| Crystal | Symmetry | Functional | Average of the 14 shortest interatomic distances from the Ni site [Å] |
|---|---|---|---|
| monoclinic Pd6NiIn2 | C2/m, monoclinic | GGA-PBEsol | 2.873 |